[PBEsol+DMFT] tetragonal Fe4LaCa3C4 in #107: electronic heat capacity coefficient γ = 25.68 mJ/(mol K²)
[PBEsol+DMFT] Ti4C2SSe in P-6m2: electronic heat capacity coefficient γ = 4.936 mJ/(mol K²)
[PBEsol+DMFT] monoclinic Ni2CoSe4 in #12, (010) face, 5.4 Å thick layer: electronic heat capacity coefficient γ = 6.125 mJ/(mol K²)
[PBEsol+DMFT] rhombohedral Mn4V3Si in #166: electronic heat capacity coefficient γ = 27.976 mJ/(mol K²)
[PBEsol+DMFT] trigonal Mo2Hf3Se9Te in #156: electronic heat capacity coefficient γ = 5.79 mJ/(mol K²)
[PBEsol+DMFT] tetragonal Co2LaGe2 in #139: electronic heat capacity coefficient γ = 12.520 mJ/(mol K²)
[PBEsol+DMFT] trigonal V2SiMoC4 in #156: electronic heat capacity coefficient γ = 10.344 mJ/(mol K²)
[PBEsol+DMFT] tetragonal GaCuNi2 in #123: electronic heat capacity coefficient γ = 2.700 mJ/(mol K²)